Compound; Space group; Functional; Remark; Result
cubic Au1 Ge1 Sc1; F-43m; MACE-MPA-0 (machine-learned potential); -; "volume of the conventional unit cell 246.6 Å³; number of formula units Z 4"
trigonal F6 Li1 Rb1 Si1; P312; GGA-PBEsol; -; "unit cell volume 132.4 Å³; number of atoms in the cell 9"
orthorhombic Hg1 Mg2; Pnma; r²SCAN; -; "unit-cell volume (12 atoms) 250.8 Å³; volume per atom 20.90 Å³"
orthorhombic Ca2 O4 Rh1; Pbam; r²SCAN; -; "conventional cell volume 171.6 Å³; number of atoms in the cell 14; volume per atom 12.26 Å³"
tetragonal ordered Cs0.5K0.5MgF3; P4/mmm; r²SCAN; -; cell volume (10 atoms) 136.9 Å³
wurtzite CdS; -; PET-MAD-S 1.6 (machine-learned potential); -; volume of the unit cell (Z = 2) 101.4 Å³
orthorhombic Cs1 Cu1 Se4 Y2; Cmcm; r2SCAN+rVV10; -; "unit cell volume 860.5 Å³; number of formula units Z 4; volume per atom 26.89 Å³"
tetragonal Mg5 S3 Se2; I-4m2; PET-OMAD-S (machine-learned potential); -; "cell volume V 478.5 Å³; number of formula units Z 2"
CsNO3; P31; revPBE; it relaxed far from the starting structure; "unit cell volume 993.6 Å³; number of formula units Z 9"
trigonal C2 Ta1 V1; P3m1; r²SCAN; doubtful; "cell volume V 149.9 Å³; number of atoms in the cell 12; volume per atom 12.49 Å³"
orthorhombic Co1 Ge2 Pd1; Pmn2_1; GGA-PBEsol; -; "conventional cell volume 114.1 Å³; number of formula units Z 2"
tetragonal Ag1 S2 Sc1; P-42_1m; LDA; -; "conventional cell volume 143.3 Å³; number of formula units Z 2"
MoNi2Si2; I4/mmm; r²SCAN; -; "cell volume V 119.5 Å³; number of formula units Z 2; volume per atom 11.95 Å³"
trigonal Pb2 Se3 Te1 Zn2; P3m1; BEEF-vdW; -; "cell volume V 263.3 Å³; number of formula units Z 1"
trigonal Cl6 Ge1 Rb1 Sc1; P312; BLYP; -; "unit cell volume (9 atoms) 306.7 Å³; volume per atom 34.08 Å³"
rutile MgF2; P42/mnm; GGA-PBEsol; -; "unit cell volume 65.85 Å³; number of formula units Z 2"
tetragonal Cu1 I2 Li1; P4/mmm; GGA-PBE; -; "unit-cell volume (4 atoms) 99.95 Å³; volume per atom 24.99 Å³"
tetragonal Au4 Bi2 In1 Sb1; I4/mmm; r2SCAN+rVV10; -; "cell volume 382.2 Å³; number of formula units Z 2"
monoclinic La4 N2 S1 Se2; C2/m; r²SCAN; -; volume of the conventional unit cell (Z = 2) 443.9 Å³
orthorhombic Al4 N1 P2 Sb1; Pmm2; GGA-PBEsol; -; unit-cell volume (8 atoms) 149.8 Å³
orthorhombic B4 Mg1; Pnma; r²SCAN; -; "conventional cell volume 177.6 Å³; number of formula units Z 4"
MoRh; P4/mmm; r²SCAN; -; "volume of the conventional unit cell (2 atoms) 29.07 Å³; volume per atom 14.54 Å³"
tetragonal ordered CuCl0.5I0.5; P4mm; r2SCAN+D4; -; conventional cell volume (4 atoms) 89.71 Å³
Cu4AgGa; Cmmm; GAM; -; unit cell volume (12 atoms) 168.8 Å³
Ca2MnRh4Sb3; P-4m2; r²SCAN; -; "unit cell volume 203.1 Å³; number of atoms in the cell 10"
ScTiSi; P4/nmm; GGA-PBE; -; "cell volume V (6 atoms) 109.1 Å³; volume per atom 18.18 Å³"
YAgCuCd; F-43m; optPBE-vdW; -; "cell volume V 323.4 Å³; number of formula units Z 4; volume per atom 20.21 Å³"
cubic Au4 Ba4 Bi1 Sb3; P-43m; SG4; -; volume of the unit cell (12 atoms) 370.9 Å³
hexagonal Fr1 Te2 Y1; P6_3/mmc; HISS; -; "unit cell volume 321.5 Å³; number of atoms in the cell 8"
tetragonal B2 C1 Ni2 Pr1; I4/mmm; GGA-PBEsol; -; "volume of the conventional unit cell 129.8 Å³; number of atoms in the cell 12; volume per atom 10.82 Å³"
RbTlIn2I4; P2/m; mBEEF; -; conventional cell volume (8 atoms) 378.4 Å³
orthorhombic ordered In0.5Al0.5P0.25As0.75; Cmmm; mBEEF; -; "unit cell volume (16 atoms) 319.3 Å³; volume per atom 19.96 Å³"